Calculated properties

Crystal, Space group, Functional, Net magnetic moment [μB per formula unit]
NaLaAg2(BO3)2, P21/c, HSE06, 0.00